First-principles data

Q: What does DFT-r2SCAN give for La$_{2}$Ni$_{2}$In (space group Cmmm, No. 65)?
A: The states at the Fermi level is 0.65 per eV per atom.

Task: estimate the DFT-r2SCAN result for HfZr$_{2}$IrCu$_{2}$Al$_{3}$ (space group Amm2, No. 38).
Answer: states at the Fermi level per eV per atom of its element (Hf 5d) 1.17, states at the Fermi level per eV per atom of its element (Zr 4d) 1.17, states at the Fermi level per eV per atom of its element (Ir 5d) 0.43, states at the Fermi level per eV per atom of its element (Cu 3d) 0.20 and states at the Fermi level per eV per atom of its element (Al 3p) 0.45

Task: estimate the HSE06+D3(BJ) result for GeTe (germanium(II) telluride) (space group Cmc2$_{1}$, No. 36) (using the SiTe cell parameters).
Answer: lowest optical phonon at the zone centre (negative if imaginary) 53.48 cm⁻¹

Q: What does r²SCAN+rVV10 give for C23H15BrO (space group P21)?
A: The mean electron effective mass is 8.90 m_e.

Task: estimate the r²SCAN+DMFT at 600 K with a fixed double counting, paramagnetic result for Mn5Al (space group Cmmm).
Answer: paramagnet's gap by DMFT 0.0 eV and largest instantaneous local moment along one axis by DMFT 3.08 μB

Task: estimate the DFT-r2SCAN result for Ca$_{2}$N$_{2}$F (space group C2/c, No. 15) (biaxial ε$_{∥}$ = -1%, (001) plane).
Answer: lowest optical phonon at the zone centre (negative if imaginary) 143.8 cm⁻¹

Task: estimate the DFT-r2SCAN result for a (010) slab of SrTi$_{2}$O$_{5}$ (space group Cmcm, No. 63).
Answer: surface ionization energy 6.13 eV

Q: What does DFT-r2SCAN give for Ba$_{8}$RhAu$_{3}$ (space group C222, No. 21)?
A: The states at Fermi level with spin-orbit coupling is 0.55 per eV per atom.

Q: What does DFT-r2SCAN give for CdHgO2 (space group P4/mmm)?
A: The density is 10.45 g/cm³, the mean distance to the nearest neighbour is 2.385 Å, the mean distance from Cd to its 6 nearest neighbours is 2.393 Å and the mean distance from Hg to its 6 nearest neighbours is 2.393 Å.

Q: What does DFT-HSE06 give for Zn$_{3}$Al$_{2}$Se$_{6}$ (space group R3, No. 146)?
A: The calculated band gap is 2.79 eV.

Task: estimate the r²SCAN+rVV10 result for C$_{18}$H$_{8}$N$_{4}$Se$_{2}$Te$_{2}$ (space group P$\bar{1}$, No. 2).
Answer: electrons per atom (filled shells, Te 5s) 1.7, band centre from the Fermi level (filled shells, Te 5s) -11.17 eV, electrons per atom (filled shells, Te 5p) 3.4, band centre from the Fermi level (filled shells, Te 5p) -3.69 eV, electrons per atom (filled shells, Se 4p) 3.7 and band centre from the Fermi level (filled shells, Se 4p) -4.35 eV

Task: estimate the DFT-r2SCAN result for ZrSn$_{3}$O$_{8}$ (space group Pmmm, No. 47).
Answer: volume 12.4 Å³/atom

Q: What does revPBE+D3 give for NaYTe4O10 (space group P42/nbc)?
A: The formation energy is -1.51 eV/atom.

Q: What does r²SCAN+rVV10 give for PtAlF$_{7}$ (space group P2$_{1}$/c, No. 14)?
A: The density is 5.75 g/cm³, the energy above competing phases is 45 meV/atom and the cohesive energy is 4.29 eV/atom.

Task: estimate the DFT-r2SCAN result for Y4Pt3Cu (space group Pm).
Answer: colour CIELAB (L*) 72, colour CIELAB (a*) 4, colour CIELAB (b*) -1 and colour CIELAB (C*) 4

Task: estimate the r²SCAN with HSE06 band edges result for the point defect Ni$_{\mathrm{V}}$ in BaV$_{8}$O$_{21}$ (space group P$\bar{1}$, No. 2) (2i site at (0.46, 0.18, 0.08)) (remark: further charges may be stable).
Answer: transition level above valence band (+3/+2) 0.98 eV, transition level below conduction band (+3/+2) 1.43 eV, transition level above valence band (+2/+1) 1.15 eV, transition level below conduction band (+2/+1) 1.27 eV, transition level above valence band (+1/-1) 1.50 eV and transition level below conduction band (+1/-1) 0.91 eV